Simulation summary

| Compound | Space group | Case | Functional | Result | experiment |
|---|---|---|---|---|---|
| RbGd2CuS4 | Cmcm | (130) surface, ending in half a plane of Cu over Rb | r2SCAN | surface relaxation Δz of the outer Cu atoms (relative to the slab center, outward positive) -0.56 Å | - |
| monoclinic Al$_{2}$Ni$_{4}$La$_{2}$Ca | C2/m | - | r2SCAN | Fermi-level density of states 0.58 per eV per atom | - |
| cubic VIn$_{2}$MgF$_{6}$ | Fm$\bar{3}$m | - | r²SCAN+U | μ_0M_s 0.25 T | - |
| rock salt MgSe | - | - | r2SCAN | a-axis lattice constant 5.473 Å | a = 5.462 Å (rock salt) |